DFT results

At the r2SCAN+rVV10 level, cubic Ir(110) on top of rhombohedral YOF(0001), fit 2 (remark: this method failed a lab check: work of separation) shows an interface separation energy of 0.686 J/m2.

At the BEEF-vdW level, N$_4$Ta$_3$Ti$_5$ in P4mm shows an electronic density of states near the Fermi level (within about 0.4 eV) of 0.729 states/eV per atom.

According to GGA-PBEsol, Sr5MgSeS5 in Cm has a volume of 26 Å³ per atom.

According to HSE, Ra4AcIr3O12 in C2/m has a theoretical band gap E$_g$ of 1.3 eV.

According to r2SCAN + spin-orbit coupling, holes in Sr2P2TeO9 in P-1 (remark: The holes are so heavy that they may hop rather than move in bands, which the calculation assumes) has a maximum S²σ/τ at 300 K of 6.0 ×10¹⁰ W/(m K² s), a maximum S²σ/τ at 600 K of 6.1 ×10¹⁰ W/(m K² s) and a maximum S²σ/τ at 900 K of 6.2 ×10¹⁰ W/(m K² s).

At the r2SCAN+rVV10 level, Sb2OF8 in C2/m shows an energy above the convex hull of 77 meV atom⁻¹, a crystal binding energy relative to isolated atoms of 3.66 eV/atom, a density of 3.94 g/cm3 and a formation energy E$_f$ calculated with spin–orbit coupling (SOC) of -2.235 eV/atom.

According to PET-MAD-S 1.6 (machine-learned potential), BaO$_5$PdSr$_2$ in Immm has a volume of 15 Å³ per atom.

According to r²SCAN, O$_4$PdRh in P2$_1$/c has an elastic stiffness constant C$_{46}$ of -57.0 GPa.